Within DFT (r2SCAN), TiNbCu4 (Immm, no. 71) is found to have a N_3d(EF) of Ti in states/(eV·Ti atom) of 0.86, a N_4d(EF) of Nb in states/(eV·Nb atom) of 0.81 and a N_3d(EF) of Cu in states/(eV·Cu atom) of 0.085.
ordered Mg0.25Zn0.75GeAs2 (P1, no. 1) (in the MgZn3Si4As8 lattice) was studied in hybrid DFT (HSE06), where its average nearest-neighbor distance equals 2.409 Å and its average Ge-site bond length (4 nearest neighbors) equals 2.404 Å.
Within r²SCAN+rVV10, CeY2I6 (C2/m) is found to have a magnetic moment per atom of 0.00 μB per atom.
Hf3NiBe2Al3 (P-62m, no. 189) was studied in DFT (r2SCAN), where its closest Be–Al contact distance equals 2.43 Å, its closest Ni–Al contact distance equals 2.50 Å and its closest Hf–Ni contact distance equals 2.64 Å.
The (010) surface of CaPbO3 (Pnma) (ending in O over Pb, from the bulk band edges) was studied in DFT (r2SCAN), where its surface electron affinity χ equals 5.09 eV.
In experiments on unstrained SiC (4H, P63mc), the thermal conductivity is 4.9 W/(cm K) (298 K, high purity), the thermal conductivity is 471 W/(m K) (single crystal, in the basal plane, 300 K, semi-insulating) and the thermal conductivity is 345 W/(m K) (single crystal, along c, 300 K, semi-insulating). 4H-silicon carbide (-1.5% (11-20) biaxial strain) was studied in DFT (r2SCAN), where its lowest ω_opt(Γ) (< 0 if imaginary) equals 198.8 cm^-1, its lattice thermal conductivity at room temperature, averaged over x, y and z equals 478.2 W/m·K, its lattice thermal conductivity κ⊥ (normal to c) at room temperature equals 510.1 W/m·K, its c-axis lattice thermal conductivity at room temperature equals 414.4 W/m·K and its Tr(κL)/3 at room temperature with zero isotopic mass variance equals 545.6 W/m·K.
non-crystalline Si30.7Ta5.9O38N25.4 was studied in DFT (r2SCAN) (remark: a learned potential made the glass), where its energy of formation per atom equals -2.039 eV/atom.
Within DFT (r2SCAN), NaPr3Ge4O13 (P-1, no. 2) is found to have an occupation n_5d per Pr atom of 1.1, a centroid of the occupied Pr 5d PDOS (E_VBM = 0) of -2.44 eV, an occupation n_4s per Ge atom of 0.6, a centroid of the occupied Ge 4s PDOS (E_VBM = 0) of -6.81 eV, an occupation n_4p per Ge atom of 1.0 and a centroid of the occupied Ge 4p PDOS (E_VBM = 0) of -3.75 eV.
Within r²SCAN+U+rVV10, (NH4)2CrF5·6H2O (P-3c1, no. 165) is found to have a saturation magnetization of 0.13 T.
Within DFT (r2SCAN), ZrTi2Ni (Cmcm, no. 63) is found to have a spectral width of the indefinite-permittivity range of 0.00 eV and an average interband dielectric loss factor ε″ over the 800–2500 nm band of 39.
Fe2SbI8 (Cm, no. 8) was studied in r²SCAN+U+rVV10, where its magnetic moment per atom equals 0.00 μB per atom.
RaMgF4 (Cmc21, no. 36) was studied in DFT (r2SCAN), where its distance to the convex hull equals 7 meV/atom, its E_coh per atom equals 5.08 eV/atom, its D_calc equals 6.07 g/cm³ and its spin-orbit-corrected formation energy per atom equals -3.966 eV/atom.
Within DFT (r2SCAN), KCo2Cr3S8 (C2/m) is found to have an electron effective mass of 3.60 m_0.
Within r²SCAN + SOC, conduction-band electrons in Sb2TeS2 (R-3m, no. 166) (remark: The undoped crystal's own electrons and holes change the coefficient by 10 μV/K or more up to 10¹⁹ per cm³ at 900 K, and the second set's often at heavier doping and lower temperature too. Those values hang on the gap, and on giving electrons and holes the same relaxation time. r2SCAN usually makes a gap too narrow. HSE06 gives these bands a gap of 1.08 eV) is found to have a peak thermoelectric power factor per relaxation time at room temperature of 14 ×10¹⁰ W/(m K² s), a peak thermoelectric power factor per relaxation time at 600 K of 39 ×10¹⁰ W/(m K² s) and a peak thermoelectric power factor per relaxation time at 900 K of 70 ×10¹⁰ W/(m K² s).
The (0 1 1) facet of Pr2Ni2Sn (Immm, no. 71) (PrNi termination above Sn) was studied in DFT (r2SCAN), where its surface energy σ equals 1.13 J/m².
HfMnPd14 (P4/mmm, no. 123) was studied in r²SCAN + SOC, where its spin magnetization equals 0.27 T.
Within DFT (r2SCAN), raspite (PbWO4) (P21/c) (at 600 K) is found to have a frequency at which the normalised accumulated lattice thermal conductivity for 100 nm crystallites reaches 50% of 42 cm^-1 and a frequency at which the normalised accumulated lattice thermal conductivity for 100 nm crystallites reaches 90% of 596 cm^-1.
B4P2BiSb (P-4m2) was studied in DFT (r2SCAN), where its lowest ω_opt(Γ) (< 0 if imaginary) equals 91.55 cm^-1.
Sr4Ag9In13 (P-6m2, no. 187) was studied in DFT (r2SCAN), where its DOS at the Fermi level equals 0.42 per eV per atom.
Mg on Al's site in AgAl3As2Se2 (P-4m2) (site 2f at 0.5 0.5 0.26, in the growth that favours it most) was studied in r²SCAN with HSE06 band edges, where its defect formation energy at the valence band maximum (q = 0) equals 1.64 eV and its defect formation energy at the valence band maximum (q = -1) equals 1.78 eV.
3R-MoSe2 (R3m) was studied in r²SCAN + SOC (remark: The undoped crystal's own electrons and holes change the coefficient by 10 μV/K or more up to 10¹⁸ per cm³ at 900 K, and the second set's often at heavier doping and lower temperature too. Those values hang on the gap, and on giving electrons and holes the same relaxation time. r2SCAN usually makes a gap too narrow. HSE06 gives these bands a gap of 1.37 eV), where its electrical conductivity per relaxation time σ/τ of the undoped material at 600 K equals 0.00053 ×10¹⁸ per Ω m s and its electrical conductivity per relaxation time σ/τ of the undoped material at 900 K equals 0.026 ×10¹⁸ per Ω m s.
Within PBEsol+SOC, a substitutional palladium impurity at the lithium site in rhombohedral lithium niobate (R3c, no. 161) (substituted fraction x = 1/14) is found to have a total spin moment ms of the cell of 0.990 μB, a largest single-site spin moment (m_max) of 0.721 μB and a largest magnitude of the atomic orbital moment μL of 0.275 μB.
Within r²SCAN+rVV10, ZnSbI (Cmcm, no. 63) is found to have a hole density-of-states effective mass of 0.55 m_0, a 300 K effective density of valence-band states NV of 1e+19 cm^-3 and an energy offset between the first and second valence bands of 1.10 eV.
Within DFT (r2SCAN), a substitutional niobium impurity at the silicon site in orthorhombic magnesium silicon nitride (substituted fraction x = 1/8) is found to have a total spin moment ms of the cell of 1 μB.